According to r2SCAN meta-GGA, KNa2Cu3As2 (R-3m) has an enthalpy of formation of -0.41 eV/atom.
According to DFT-LDA, ZnCu (Pmma) has an enthalpy of formation of -0.11 eV/atom. When ZnCu (β′, Pm-3m) is measured, the formation enthalpy is -23.45 kJ/mol (298 K).
At the DFT (PBE) level, SiC (P3m1) shows an enthalpy of formation of -0.27 eV/atom. As measured, SiC (β, cubic, F-43m) has a formation enthalpy of -65.3 kJ/mol (298 K).
According to r2SCAN+rVV10, Pd2IBrCl2 (Pc) has an enthalpy of formation of -0.49 eV/atom.
According to DFT-LDA, SnVS4 (P-6m2) (remark: doubtful: it includes the strain energy of another functional's geometry) has an enthalpy of formation of -0.62 eV/atom.
According to r2SCAN meta-GGA, UMn2B2 (I4/mmm) has an enthalpy of formation of -0.25 eV/atom.
According to PET-OMAD-S (machine-learned potential), ordered Zr0.25Ti0.75C (Pm-3m) has an enthalpy of formation of -0.85 eV/atom.
At the DFT (PBEsol) level, Mg2FeBr6 (Fm-3m) (remark: doubtful) shows an enthalpy of formation of -0.69 eV/atom.
At the r2SCAN+U+rVV10 level, VIBr2 (P-1) shows an enthalpy of formation of -0.89 eV/atom.
According to r2SCAN+D4, N2SeS2O2 (P21) has an enthalpy of formation of -0.04 eV/atom.
According to r2SCAN+U, Sr6Mn3O11 (Immm) has an enthalpy of formation of -2.77 eV/atom.
At the r2SCAN meta-GGA level, PbLaO2Cl (P4/mmm) shows an enthalpy of formation of -2.49 eV/atom.
According to PET-MAD-S 1.6 (machine-learned potential), Li2I3 (R-3c) has an enthalpy of formation of -1.10 eV/atom.
According to r2SCAN meta-GGA, Sr2Mg3Cd (R-3m) has an enthalpy of formation of -0.18 eV/atom.
According to r2SCAN meta-GGA, LiAcTc2O6 (R-3) has an enthalpy of formation of -2.28 eV/atom.
At the r2SCAN meta-GGA level, Ta4Al3 (P6/mmm) shows an enthalpy of formation of -0.26 eV/atom.